First-principles data

formula & space group & case & method & remark & E$_{vac}$ − E$_{CBM}$ [eV] \\
\hline
Co$_{2}$GeO$_{4}$(01-12) surface & R-3m & top layer Co$_{2}$O$_{4}$, then Ge, from the bulk band edges & r2SCAN+U & - & 3.66 \\
SrCsSbBr$_{6}$(11-20) surface & P312 & slab thickness = 3.8 Å & vdW-DF2 & doubtful: the cells may differ in a second way, such as a distortion that only some of them made, so their differences needn't come from the stated change & 4.35 \\
tetragonal CsHF$_{2}$(100) surface & - & top layer F, then CsH, from the bulk band edges & r²SCAN & - & 0.55 \\
SrLiP$_{3}$O$_{9}$(010) surface & P-1 & top layer O, then O, O and P, from the bulk band edges & r²SCAN & - & 2.20 \\
Tb2Si2O7 & P-1 & (01-1) surface, ending in O over TbO2, from the bulk band edges & HSE06 & 4f levels left out & 1.08 \\
VO$_{3}$(001) surface & C2/m & top layer half a plane of O, then half a plane of O and 2 O, from the bulk band edges & HSE06 & - & 6.60 \\
SnMg$_{3}$SrN$_{4}$(010) surface & Cm & slab thickness = 3.4 Å & r²SCAN & - & 2.88 \\
BaAs$_{2}$(001) surface & Pc & top layer BaAs, then As, from the bulk band edges & HSE06 & - & 3.37 \\
CuF$_{3}$ & C2/m & 2D form, 2-layer slab & LDA & - & 8.86 \\
CaAl2Si2-type BaCd2As2 & P-3m1 & (0001) surface, ending in Cd over As, from the bulk band edges & HSE06 & - & 3.45 \\
SnBeCu$_{2}$Se$_{4}$(110) surface & I-4 & top layer Se, then CuSn, from the bulk band edges & HSE06 & - & 4.31 \\
AgK$_{4}$Cl$_{5}$(100) surface & I4 & slab thickness = 4.8 Å & PBEsol & - & 2.03 \\